[r2SCAN+rVV10 with HSE06 band edges] monolayer MoS2 on Nb(110) (remark: this method failed a lab check: a barrier's change between two contacts, against spectra): n-SBH = 0.819 eV, p-SBH = 1.258 eV